{"formula": "orthorhombic Rb₂TeSe₂", "sg": "Cmc2₁", "case": "CB electrons", "xc": "r2SCAN+SOC", "remark": "The undoped crystal's own electrons and holes change the coefficient by 10 μV/K or more up to 10¹⁸ per cm³ at 900 K, and the second set's often at heavier doping and lower temperature too. Those values hang on the gap, and on giving electrons and holes the same relaxation time. r2SCAN usually makes a gap too narrow. HSE06 gives these bands a gap of 1.41 eV", "thermoelectric power (TEP) at 600 K with doping of 1e+18 per cubic centimetre [μV/K]": -589, "thermoelectric power (TEP) at 600 K with doping of 1e+19 per cubic centimetre [μV/K]": -391, "thermoelectric power (TEP) at 600 K with doping of 1e+20 per cubic centimetre [μV/K]": -196, "thermoelectric power (TEP) at 600 K with doping of 1e+21 per cubic centimetre [μV/K]": -53}
{"formula": "rhombohedral GaCuMgBa", "sg": "R3m", "xc": "DFT (r2SCAN)", "number of electrons in occupied 4p states per Ga atom": 3.4, "centre of gravity of the occupied Ga 4p states with respect to the Fermi energy [eV]": -1.98}
{"formula": "ZrGe2O6", "sg": "C2/c", "xc": "DFT (r2SCAN)", "number of electrons in occupied 4d states per Zr atom": 1.7, "band center ε_4d − E_VBM of occupied Zr states [eV]": -2.85, "number of electrons in occupied 4s states per Ge atom": 0.5, "band center ε_4s − E_VBM of occupied Ge states [eV]": -7.02, "number of electrons in occupied 4p states per Ge atom": 0.9, "band center ε_4p − E_VBM of occupied Ge states [eV]": -3.75}
{"formula": "monoclinic Al₄FeMn₂", "sg": "C2/m", "xc": "DFT (r2SCAN)", "modulus of rigidity (G) [GPa]": 68, "Young's modulus [GPa]": 170}
{"formula": "orthorhombic ZrAg₃KSe₂S₂", "sg": "Cmm2", "case": "+3% (001) biaxial strain", "xc": "rev-vdW-DF2", "computed minimum vertical band gap [eV]": 1.650}
{"formula": "monoclinic VLiSi₂O₆", "sg": "P2₁/c", "xc": "hybrid DFT (HSE06)", "computed band-gap energy [eV]": 3.4}
{"formula": "Mo(110)/4H-SiC(0001) contact with H on an interstitial site at the interface", "case": "1.22 x 10^14 cm^-2", "xc": "DFT (r2SCAN)", "remark": "the cell has a built-in field; a lone dopant may differ; an idealized interface; this method failed its lab check on Si and Ge", "electron barrier height [eV]": 1.67, "φB,p [eV]": 0.93}
{"formula": "monoclinic PuAg₃F₈", "sg": "C2/m", "xc": "DFT (r2SCAN)", "formation energy from the elements [eV atom⁻¹]": -2.3}
{"formula": "m-HfO₂", "case": "oxygen-site selenium, reduced coordinates (0.43, 0.17, 0.66), position 4e", "xc": "r2SCAN with HSE06 band edges", "remark": "further charges may be stable", "ZPL position for electron capture by a center of charge +2 [eV]": 3.31, "reorganization energy for electron capture by the q = +2 defect [eV]": 2.24, "peak emission energy Eem for electron capture at charge +2 (if radiative) [eV]": 1.06, "emission linewidth at 300 K for electron capture by the +2 charge state [eV]": 0.90}
{"formula": "cubic CuBGe₄N₄", "sg": "P-43m", "xc": "PBEsol+DMFT", "long-time d-shell moment in the paramagnet (maximum over sites) [μB]": 0.000, "largest instantaneous d-shell magnetic moment [μB]": 0.371}
{"formula": "rhombohedral Pd₃S₄", "sg": "R-3m", "xc": "r2SCAN+rVV10", "density ρ [g/cc]": 6.13, "decomposition energy (negative if stable) [meV per atom]": 191, "atomisation energy per atom [eV atom⁻¹]": 3.89, "total density of states (TDOS) at EF [per eV per atom]": 0.34}
{"formula": "BaLa2NiO5", "sg": "Immm", "xc": "r2SCAN+U", "incompressibility [GPa]": 122}
{"formula": "monoclinic Rh₅CsSe₈", "sg": "C2/m", "xc": "r2SCAN shifted to the HSE06 gap", "computed E_onset − Eg [eV]": 0.49, "threshold energy for direct absorption of 10 per micrometer [eV]": 1.39, "direct absorption coefficient at 589 nm [per μm]": 61, "ideal PCE at 0.5 μm absorber thickness (direct transitions only) [%]": 17.1}
{"formula": "orthorhombic Au₃RhNb₁₀Ta₂", "sg": "Pmmm", "xc": "DFT (r2SCAN)", "width of the photon-energy range with indefinite permittivity [eV]": 0.00, "metric chroma (C*)": 0.6, "L*": 84, "a* (redness/greenness)": 0.00, "colour coordinate b*": -1, "lowest plasma energy ħω_p over all polarisations [eV]": 2.52}
{"formula": "hexagonal ZrWGe₂", "sg": "P-6m2", "xc": "PET-OMAD-S (machine-learned potential)", "remark": "doubtful: it relaxed to a cell whose proportions differ from the given one's by over 8%", "incompressibility [GPa]": 136}
{"formula": "monoclinic NiHgCsCl₆", "sg": "C2", "xc": "hybrid DFT (HSE06)", "max. abs. magnetic moment per Ni atom (within atomic spheres) [μB]": 1.64, "max. abs. magnetic moment per Cl atom (within atomic spheres) [μB]": 0.16, "max. abs. magnetic moment per Hg atom (within atomic spheres) [μB]": 0.12}
{"formula": "Na2MnS2", "sg": "Ibam", "case": "on the lattice of Na2CoS2", "xc": "hybrid DFT (HSE06)", "remark": "doubtful: it relaxed to a cell whose proportions differ from the given one's by over 8%", "highest spin magnetic moment among all atomic sites [μB]": 4.393}
{"formula": "cubic SnCu₇", "sg": "Fm-3m", "xc": "AM05", "remark": "doubtful", "N(E) within ~0.4 eV of EF [states/eV per atom]": 0.298}
{"formula": "monoclinic AlGa₃PN₃", "sg": "Pm", "case": "uniaxial strain ∥ [100]: +1.6%, transverse dimensions constant", "xc": "hybrid DFT (HSE06)", "computed band-gap energy [eV]": 0.6}
{"formula": "cryolite-type CrNa₃F₆", "xc": "r2SCAN+U", "average spin moment ms per Cr site including the moments it induces [μB]": 3}
{"formula": "CaAg2In4", "sg": "Pnma", "xc": "DFT (r2SCAN)", "resistivity–mean free path product along the worst axis [×10⁻¹⁶ Ω m²]": 38.2}
{"formula": "rhombohedral RuNaO₃", "sg": "R-3m", "xc": "LAK", "N(E) within ~0.2 eV of EF [states/eV per atom]": 0.506}
{"formula": "Pb2UO5", "sg": "C2/c", "xc": "DFT (r2SCAN)", "effective hole mass along a direction tilted 7° from the normal to the b–c plane [m₀]": 1.4, "effective mass of holes at 7° to the c-axis [m₀]": 3.1, "effective mass of holes in the b direction [m₀]": 3.1}
{"formula": "tetragonal V₂ZrCaO₈", "sg": "I-4m2", "case": "electron trapped by its own lattice distortion", "xc": "DFT (r2SCAN)", "self-trapping energy EST [eV]": 0.11, "energy level below the conduction band minimum [eV]": 0.95, "lattice distortion energy [eV]": 0.84}